Simulation summary

Experiment gives GaSb (F-43m) a Knoop hardness of 450 kgf/mm² (300 K), a longitudinal speed of sound of 4.26 km/s (298 K), a transverse speed of sound of 2.52 km/s and a Debye temperature of 266 K. Within DFT-PBEsol, GaSb-I is found to have a Vickers hardness (empirical model) of 4.682 GPa, a longitudinal acoustic velocity (polycrystalline average) of 4.079 km s⁻¹, a v_t (polycrystal) of 2.357 km s⁻¹ and an elastic Debye temperature θ_D of 255.1 K.